Q: What does PET-OMAD-S (machine-learned potential) give for In3Al2N5 (space group C2/m, No. 12)?
A: The cell volume is 218.2 Å³, the number of atoms in the cell is 20 and the volume per atom is 10.91 Å³.